Computed values

r²SCAN run on CeMg2Si2-type BaPd2As2 finished: conventional cell volume = 111.4 Å³, number of atoms in the cell = 5, volume per atom = 22.28 Å³
r²SCAN run on ordered MnSn0.5Ge0.5 (P21/m) finished: unit cell volume = 1439 Å³, number of atoms in the cell = 80
PET-MAD-S 1.6 (machine-learned potential) run on Cu3ZnAl2 (P4/mmm) finished: volume of the unit cell = 76.41 Å³, number of atoms in the cell = 6, volume per atom = 12.74 Å³
MS0 run on BaHfN2 (P4/nmm) finished: volume of the unit cell = 141.9 Å³, number of atoms in the cell = 8
LDA run on FeB-type TiSi (Pnma) finished: volume of the conventional unit cell = 113.2 Å³, number of atoms in the cell = 8
r²SCAN run on SrHgCd2 (Cmcm) finished: volume of the conventional unit cell (16 atoms) = 423.7 Å³, volume per atom = 26.48 Å³
PBE+D3 run on stannite copper cadmium tin sulfide (I-42m) finished: cell volume (16 atoms) = 341.9 Å³
rVV10 run on monoclinic tungsten dioxide (P21/c) finished: unit-cell volume (Z = 4) = 138.7 Å³
BLYP run on ω-Ta (P6/mmm) finished: cell volume = 57.98 Å³, number of atoms in the cell = 3
r²SCAN run on magnesium sulfide (MgS) (P42/mnm) finished: unit cell volume (8 atoms) = 189.2 Å³, volume per atom = 23.64 Å³
r²SCAN run on Sr2ZrSnO6 (P4/mmm) finished: unit-cell volume (10 atoms) = 138.8 Å³, volume per atom = 13.88 Å³
GGA-PBE run on ordered Hf0.5Zr0.5 (R-3m) finished: unit-cell volume (hexagonal axes) = 137.5 Å³, number of atoms in the cell = 6
r2SCAN+rVV10 run on CsCrP2TeS6 (C2) finished: volume of the unit cell = 607.6 Å³, number of atoms in the cell = 22, volume per atom = 27.62 Å³
r²SCAN run on Ge2ZrTiO6 (Amm2) finished: volume of the conventional unit cell (20 atoms) = 266.6 Å³
r²SCAN run on chalcopyrite cadmium germanium arsenide finished: cell volume (16 atoms) = 404.9 Å³
PET-OMAD-S (machine-learned potential) run on Li3BiTe4 (I-42m) finished: unit cell volume (16 atoms) = 505.4 Å³, volume per atom = 31.59 Å³
MACE-MPA-0 (machine-learned potential) run on Nd2HgSiO6 (P4/mmm) finished: unit cell volume = 130.7 Å³, number of formula units Z = 1
r²SCAN run on Hf6BTe2 (P-62m) finished: unit-cell volume = 176.6 Å³, number of formula units Z = 1
r²SCAN run on Mg2Ag9Sn (P4/mmm) finished: cell volume V = 214.9 Å³, number of formula units Z = 1
GGA-PBEsol run on La4GeSb (P21/m) (remark: doubtful: it relaxed to a cell whose proportions differ from the given one's by over 8%) finished: unit cell volume = 367.9 Å³, number of formula units Z = 2
LDA run on RhAl7 (P4/mmm) finished: volume of the conventional unit cell = 118.8 Å³, number of formula units Z = 1, volume per atom = 14.86 Å³
r²SCAN run on lithium chromate (Li2CrO4) (Fd-3m) finished: cell volume V (56 atoms) = 542.1 Å³
PET-OMat-S (machine-learned potential) run on Y3Ga (Pm-3m) finished: cell volume (Z = 1) = 106.9 Å³
SevenNet-0 (machine-learned potential) run on LaC3O6H3 (R3m) finished: conventional cell volume (hexagonal axes, Z = 3) = 427.3 Å³
r2SCANh run on PbIn26N27 (F-43m) finished: unit-cell volume = 3365 Å³, number of atoms in the cell = 216, volume per atom = 15.58 Å³
r2SCANh run on SrBe3O4 (P-62c) finished: unit-cell volume (Z = 2) = 161.4 Å³
r²SCAN run on La4As3 (I-43d) finished: cell volume (28 atoms) = 785.1 Å³
r²SCAN run on La3SnO2 (I4/mmm) finished: volume of the unit cell (Z = 2) = 285.0 Å³, volume per atom = 23.75 Å³
HSEsol run on Cu4AgAl5 (P4/mmm) (remark: doubtful: it relaxed to a cell whose proportions differ from the given one's by over 8%) finished: cell volume (Z = 1) = 136.4 Å³, volume per atom = 13.64 Å³
GGA-PBEsol run on ordered PdTe0.5Se0.5S (Pc) (remark: doubtful: it relaxed to a cell whose proportions differ from the given one's by over 8%) finished: cell volume V (12 atoms) = 253.1 Å³
HSE run on zinc-blende ZnPo finished: unit cell volume = 256.4 Å³, number of formula units Z = 4
BLYP run on orthorhombic barium orthosilicate (Pnma) finished: cell volume V (Z = 4) = 479.6 Å³